Q: What does r2SCAN-L give for the Y-Pd-Li compound YPdLi4 (space group No. 216)?
A: The conventional cell volume (Z = 4) is 414.0 Å³ and the volume per atom is 17.25 Å³.

Q: What does r²SCAN give for Mg2GaSbO6 (space group No. 146)?
A: The unit cell volume (hexagonal axes) is 311.1 Å³ and the number of formula units Z is 3.

Task: estimate the GGA-PBEsol result for ZrTi6Ge4 (zirconium titanium germanide) (space group No. 166).
Answer: cell volume V (hexagonal axes) 531.5 Å³, number of formula units Z 3 and volume per atom 16.11 Å³

Q: What does SevenNet-0 (machine-learned potential) give for Ba3Hf2PbO9 (barium hafnium lead oxide) (space group No. 164)?
A: The volume of the unit cell (15 atoms) is 229.8 Å³.

Task: estimate the r²SCAN result for Fe2PdPt (space group I-4m2).
Answer: cell volume V (Z = 2) 110.8 Å³

Task: estimate the r²SCAN result for AlB3As4 (space group P-43m).
Answer: unit-cell volume 127.9 Å³ and number of formula units Z 1

Task: estimate the r²SCAN result for BaIn2O4 (barium indium oxide) (space group No. 11).
Answer: volume of the conventional unit cell 221.1 Å³, number of atoms in the cell 14 and volume per atom 15.79 Å³

Q: What does r²SCAN give for Bi3Nb8N6 (bismuth niobium nitride) (space group No. 147)?
A: The unit-cell volume (34 atoms) is 535.8 Å³ and the volume per atom is 15.76 Å³.

Q: What does r2SCAN+U+rVV10 give for FeGeF7 (space group P2/m)?
A: The unit cell volume (Z = 4) is 417.6 Å³.

Task: estimate the SevenNet-0 (machine-learned potential) result for Sc4InN5 (scandium indium nitride) (space group No. 166).
Answer: unit cell volume (hexagonal axes) 351.8 Å³ and number of atoms in the cell 30

Task: estimate the GGA-PBEsol result for BiSbTi4O11 (space group No. 8).
Answer: conventional cell volume (34 atoms) 408.7 Å³

Task: estimate the r²SCAN result for the Li-Cu compound Li2Cu (space group No. 123).
Answer: unit cell volume 86.43 Å³ and number of formula units Z 2

Task: estimate the MACE-MPA-0 (machine-learned potential) result for La2Ag3Cu (space group Pmm2).
Answer: volume of the unit cell 145.2 Å³ and number of formula units Z 1

Q: What does GGA-PBEsol give for 3R-copper indium oxide?
A: The unit cell volume (hexagonal axes, 12 atoms) is 162.6 Å³ and the volume per atom is 13.55 Å³.

Task: estimate the r2SCANh result for CsK3Li4Ba2Ni2As4S4 (space group No. 59).
Answer: unit cell volume (40 atoms) 952.0 Å³

Q: What does MACE-MPA-0 (machine-learned potential) give for CaRu2PAs (space group No. 107)?
A: The volume of the unit cell (Z = 2) is 173.4 Å³ and the volume per atom is 17.34 Å³.

Task: estimate the LDA result for mitrofanovite Pt3Te4.
Answer: unit cell volume (hexagonal axes) 481.8 Å³ and number of atoms in the cell 21

Task: estimate the MACE-MPA-0 (machine-learned potential) result for Zr3Sb2 (zirconium antimonide) (space group No. 166).
Answer: unit cell volume (hexagonal axes, Z = 6) 744.7 Å³

Task: estimate the r²SCAN result for Fe5Ga3Ge2 (iron gallium germanide) (space group No. 12).
Answer: unit cell volume 260.8 Å³ and number of atoms in the cell 20

Q: What does HSE give for Hf2Pd (space group I4/mmm)?
A: The cell volume V is 116.9 Å³ and the number of atoms in the cell is 6.

Q: What does GGA-PBE give for Hf2NbSe6 (hafnium niobium selenide) (space group No. 71)?
A: The volume of the unit cell is 405.8 Å³ and the number of atoms in the cell is 18.

Q: What does r²SCAN give for Cr5B4 (chromium boride) (space group No. 59)?
A: The unit cell volume (36 atoms) is 313.2 Å³ and the volume per atom is 8.700 Å³.

Task: estimate the r²SCAN result for rhodium(III) oxide(II).
Answer: unit cell volume (20 atoms) 203.0 Å³ and volume per atom 10.15 Å³

Task: estimate the r2SCAN+rVV10 result for the Ru-Cu-Al compound Ru2CuAl4 (space group No. 139).
Answer: unit-cell volume (Z = 2) 196.5 Å³

Task: estimate the GFN1-xTB (tight binding) result for GeSi7 (space group R3).
Answer: volume of the conventional unit cell (hexagonal axes) 491.8 Å³, number of formula units Z 3 and volume per atom 20.49 Å³

Q: What does SevenNet-0 (machine-learned potential) give for GeTi2O6 (space group No. 21)?
A: The conventional cell volume (Z = 2) is 346.3 Å³ and the volume per atom is 19.24 Å³.

Q: What does GGA-PBEsol give for PdTe5 (palladium telluride) (space group No. 10)?
A: The cell volume V (Z = 1) is 166.0 Å³ and the volume per atom is 27.66 Å³.

Task: estimate the PW91 result for B2 nickel monoaluminide.
Answer: volume of the unit cell (2 atoms) 24.18 Å³ and volume per atom 12.09 Å³

Task: estimate the r2SCAN+rVV10 result for BiSc3O6 (bismuth scandium oxide) (space group No. 13).
Answer: unit-cell volume (40 atoms) 510.4 Å³

Q: What does rev-vdW-DF2 give for Au2SrSnCl6 (gold strontium tin chloride) (space group No. 148)?
A: The conventional cell volume (hexagonal axes, 30 atoms) is 868.9 Å³.

Q: What does r²SCAN give for diopside (CaMgSi2O6) (space group C2/c)?
A: The volume of the conventional unit cell (Z = 4) is 439.6 Å³ and the volume per atom is 10.99 Å³.

Q: What does MACE-MPA-0 (machine-learned potential) give for MgMo5S8 (magnesium molybdenum sulfide) (space group No. 216)?
A: The unit cell volume (Z = 4) is 1010 Å³.